formula; space group; method; spin magnetisation [T]
AgCrF₆; P-1, no. 2; r2SCAN + SOC; 0.11
Co3SnB; Pm-3m; r2SCAN + SOC; 0.53
HfNiRhPd; Pmmm, no. 47; r2SCAN + SOC; 0.13
Cu₃Mn(SeO₃)₄; P-1, no. 2; r2SCAN + SOC; 0.10